First-principles data

With r2SCAN, we obtain for Y4N2SeS2 (C2/m, monoclinic) an elastic stiffness constant C44 of 47.7 GPa, an elastic stiffness constant C55 of 29.8 GPa, an elastic stiffness constant C66 of 58.7 GPa, an elastic stiffness constant C15 of -14.2 GPa, an elastic stiffness constant C25 of -5.5 GPa and an elastic stiffness constant C35 of -5.0 GPa.
With r2SCAN, we obtain for Ba2Ca3Ag2 (C2/m, monoclinic) an elastic stiffness constant C44 of 13.2 GPa, an elastic stiffness constant C55 of 8.4 GPa, an elastic stiffness constant C66 of 11.9 GPa, an elastic stiffness constant C15 of 1.5 GPa, an elastic stiffness constant C25 of -0.6 GPa and an elastic stiffness constant C35 of -1.0 GPa.
With r²SCAN+rVV10, we obtain for C16H8F4I2N4 (P-1, triclinic) an elastic stiffness constant C11 of 27.2 GPa, an elastic stiffness constant C12 of 22.1 GPa, an elastic stiffness constant C13 of 11.7 GPa, an elastic stiffness constant C22 of 37.3 GPa, an elastic stiffness constant C23 of 14.8 GPa and an elastic stiffness constant C33 of 15.1 GPa.
With r2SCAN, we obtain for Ca3Pt4Ga2 (C2/m, monoclinic) an elastic stiffness constant C11 of 107 GPa, an elastic stiffness constant C12 of 61.1 GPa, an elastic stiffness constant C13 of 64.6 GPa, an elastic stiffness constant C22 of 180 GPa, an elastic stiffness constant C23 of 74.0 GPa and an elastic stiffness constant C33 of 134 GPa.
With r²SCAN+rVV10, we obtain for Ni2MnS6 (C2/m, monoclinic) an elastic stiffness constant C44 of 56.5 GPa, an elastic stiffness constant C55 of 11.4 GPa, an elastic stiffness constant C66 of 7.7 GPa, an elastic stiffness constant C15 of 0.0 GPa, an elastic stiffness constant C25 of 4.1 GPa and an elastic stiffness constant C35 of 20.9 GPa.
With r2SCAN, we obtain for KHTeOF4 (P21, monoclinic) an elastic stiffness constant C11 of 44.2 GPa, an elastic stiffness constant C12 of 14.2 GPa, an elastic stiffness constant C13 of 15.6 GPa, an elastic stiffness constant C22 of 30.9 GPa, an elastic stiffness constant C23 of 11.3 GPa and an elastic stiffness constant C33 of 34.0 GPa.
With r2SCAN, we obtain for Dy2Pd2Pb (P4/mbm, tetragonal) an elastic stiffness constant C11 of 137 GPa, an elastic stiffness constant C12 of 70.7 GPa, an elastic stiffness constant C13 of 73.0 GPa, an elastic stiffness constant C33 of 123 GPa, an elastic stiffness constant C44 of 35.0 GPa and an elastic stiffness constant C66 of 33.7 GPa.
Calculations on rhombohedral CrBr3 with r²SCAN+U+rVV10 yield an elastic stiffness constant C11 of 63.5 GPa, an elastic stiffness constant C12 of 16.6 GPa, an elastic stiffness constant C13 of 6.1 GPa, an elastic stiffness constant C33 of 26.8 GPa, an elastic stiffness constant C44 of 6.2 GPa and an elastic stiffness constant C14 of -0.1 GPa.
With r2SCAN, we obtain for CsIn5S8 (C2/m) an elastic stiffness constant C44 of 15.6 GPa, an elastic stiffness constant C55 of 13.4 GPa, an elastic stiffness constant C66 of 1.0 GPa, an elastic stiffness constant C15 of -1.7 GPa, an elastic stiffness constant C25 of 2.5 GPa and an elastic stiffness constant C35 of 4.0 GPa.
Calculations on Zr2ZnSi2 (C2/m, monoclinic) with r2SCAN yield an elastic stiffness constant C44 of 109 GPa, an elastic stiffness constant C55 of 79.0 GPa, an elastic stiffness constant C66 of 95.3 GPa, an elastic stiffness constant C15 of -2.5 GPa, an elastic stiffness constant C25 of 2.2 GPa and an elastic stiffness constant C35 of -8.5 GPa.
With r2SCAN, we obtain for Ca3PdSn3 (C2/m, monoclinic) an elastic stiffness constant C44 of 31.8 GPa, an elastic stiffness constant C55 of 33.4 GPa, an elastic stiffness constant C66 of 22.7 GPa, an elastic stiffness constant C15 of 1.4 GPa, an elastic stiffness constant C25 of 4.9 GPa and an elastic stiffness constant C35 of 0.3 GPa.
Calculations on BaSrGeO4 (P212121) with r2SCAN yield an elastic stiffness constant C44 of 39.0 GPa, an elastic stiffness constant C55 of 47.6 GPa and an elastic stiffness constant C66 of 33.1 GPa.